Simulation summary

| Formula | Space group | Functional | Result |
|---|---|---|---|
| Cr1 Li1 Mn1 O4 | No. 74 | r2SCAN+U | formation enthalpy -2.23 eV atom⁻¹ |
| Ca2NiRhN2 | Pmmm | r2SCAN | ħω_p (intraband, unscreened) 4.98 eV; smallest principal value of unscreened ħω_p 1.37 eV; lowest volume plasmon energy E_p 7.65 eV; plasmonic quality factor −ε_1/ε_2 at 633 nm 0.30; solar absorptance α_s (opaque) 45 % |